Crystal; Space group; Functional; Result
MgV3O8; P2_1/c, #14; r2SCAN+U; "second-order elastic constant C11 144 GPa; second-order elastic constant C12 71.9 GPa; second-order elastic constant C13 72.5 GPa; second-order elastic constant C22 185 GPa; second-order elastic constant C23 93.3 GPa; second-order elastic constant C33 169 GPa"
Y3Cu4Zn2; Amm2; DFT (r2SCAN); "second-order elastic constant C44 32.3 GPa; second-order elastic constant C55 42.1 GPa; second-order elastic constant C66 40.2 GPa"
C12H12Na2O14Rb2; P-1, #2; r2SCAN+rVV10; "second-order elastic constant C11 47.6 GPa; second-order elastic constant C12 24.5 GPa; second-order elastic constant C13 16.7 GPa; second-order elastic constant C22 46.8 GPa; second-order elastic constant C23 13.7 GPa; second-order elastic constant C33 42.4 GPa"
Ag2As2O7; C2/m, #12; DFT (r2SCAN); "second-order elastic constant C44 53.0 GPa; second-order elastic constant C55 42.4 GPa; second-order elastic constant C66 25.4 GPa; second-order elastic constant C15 16.0 GPa; second-order elastic constant C25 37.3 GPa; second-order elastic constant C35 39.2 GPa"
BiInO3; C2/c, #15; DFT (r2SCAN); second-order elastic constant C46 4.4 GPa
BaLu2O4; Cmcm, #63; DFT (r2SCAN); "second-order elastic constant C44 82.1 GPa; second-order elastic constant C55 48.6 GPa; second-order elastic constant C66 62.2 GPa"
BaSr(SeO4)2; R-3, #148; DFT (r2SCAN); second-order elastic constant C15 -4.7 GPa
W3FeB3; Cmcm, #63; DFT (r2SCAN); "second-order elastic constant C11 552 GPa; second-order elastic constant C12 245 GPa; second-order elastic constant C13 204 GPa; second-order elastic constant C22 546 GPa; second-order elastic constant C23 240 GPa; second-order elastic constant C33 561 GPa"
V2CrCoIr2Al2; P-4m2, #115; DFT (r2SCAN); "second-order elastic constant C11 380 GPa; second-order elastic constant C12 88.5 GPa; second-order elastic constant C13 157 GPa; second-order elastic constant C33 320 GPa; second-order elastic constant C44 148 GPa; second-order elastic constant C66 87.4 GPa"
La6Al2O; Fm-3m, #225; DFT (r2SCAN); "second-order elastic constant C11 80.3 GPa; second-order elastic constant C12 22.1 GPa; second-order elastic constant C44 25.2 GPa"
Ag2Cr2SiS6; C2/m; DFT (r2SCAN); "second-order elastic constant C44 1.1 GPa; second-order elastic constant C55 7.9 GPa; second-order elastic constant C66 50.2 GPa; second-order elastic constant C15 6.4 GPa; second-order elastic constant C25 3.5 GPa; second-order elastic constant C35 31.1 GPa"
Ba2SrLaO4; P2/m, #10; DFT (r2SCAN); "second-order elastic constant C44 51.2 GPa; second-order elastic constant C55 49.6 GPa; second-order elastic constant C66 49.3 GPa; second-order elastic constant C15 -6.2 GPa; second-order elastic constant C25 4.8 GPa; second-order elastic constant C35 -1.5 GPa"
CaSn(H2PO2)6; R-3, #148; r2SCAN+rVV10; "second-order elastic constant C11 27.2 GPa; second-order elastic constant C12 8.7 GPa; second-order elastic constant C13 9.2 GPa; second-order elastic constant C33 48.8 GPa; second-order elastic constant C44 11.3 GPa; second-order elastic constant C14 -3.4 GPa"
BaRuAl4; Pmma; DFT (r2SCAN); "second-order elastic constant C44 19.1 GPa; second-order elastic constant C55 27.3 GPa; second-order elastic constant C66 63.1 GPa"
Ti2VMo2; R-3m, #166; DFT (r2SCAN); "second-order elastic constant C11 225 GPa; second-order elastic constant C12 142 GPa; second-order elastic constant C13 136 GPa; second-order elastic constant C33 255 GPa; second-order elastic constant C44 65.2 GPa; second-order elastic constant C14 21.7 GPa"
Ag2HgGeSeS3; Cm, #8; DFT (r2SCAN); "second-order elastic constant C44 21.8 GPa; second-order elastic constant C55 18.0 GPa; second-order elastic constant C66 9.0 GPa; second-order elastic constant C15 0.6 GPa; second-order elastic constant C25 2.2 GPa; second-order elastic constant C35 1.5 GPa"
C10H18CdO9; C2/c, #15; r2SCAN+rVV10; "second-order elastic constant C11 21.0 GPa; second-order elastic constant C12 10.1 GPa; second-order elastic constant C13 9.7 GPa; second-order elastic constant C22 41.0 GPa; second-order elastic constant C23 13.8 GPa; second-order elastic constant C33 35.3 GPa"
HgCr2Se4; Fd-3m, #227; DFT (r2SCAN); "second-order elastic constant C11 95.6 GPa; second-order elastic constant C12 60.6 GPa; second-order elastic constant C44 36.5 GPa"
HfCoCuIn; F-43m, #216; DFT (r2SCAN); "second-order elastic constant C11 202 GPa; second-order elastic constant C12 106 GPa; second-order elastic constant C44 95.1 GPa"
Tl2PbZrSe4; C2/c; r2SCAN+rVV10; "second-order elastic constant C44 35.1 GPa; second-order elastic constant C55 33.4 GPa; second-order elastic constant C66 21.6 GPa; second-order elastic constant C15 -9.4 GPa; second-order elastic constant C25 12.0 GPa; second-order elastic constant C35 -7.1 GPa"
MgAg6Al6; P6/mmm, #191; DFT (r2SCAN); "second-order elastic constant C11 121 GPa; second-order elastic constant C12 71.3 GPa; second-order elastic constant C13 61.3 GPa; second-order elastic constant C33 166 GPa; second-order elastic constant C44 11.3 GPa"
PaOBr3; C2/m, #12; r2SCAN+rVV10; "second-order elastic constant C44 5.6 GPa; second-order elastic constant C55 8.6 GPa; second-order elastic constant C66 5.1 GPa; second-order elastic constant C15 1.1 GPa; second-order elastic constant C25 0.3 GPa; second-order elastic constant C35 -1.2 GPa"
C21H21OP; R3; r2SCAN+rVV10; "second-order elastic constant C11 19.0 GPa; second-order elastic constant C12 6.6 GPa; second-order elastic constant C13 9.4 GPa; second-order elastic constant C33 14.8 GPa; second-order elastic constant C44 3.8 GPa; second-order elastic constant C14 -2.4 GPa"
FePt3; Cmmm; DFT (r2SCAN); "second-order elastic constant C11 397 GPa; second-order elastic constant C12 196 GPa; second-order elastic constant C13 139 GPa; second-order elastic constant C22 339 GPa; second-order elastic constant C23 203 GPa; second-order elastic constant C33 389 GPa"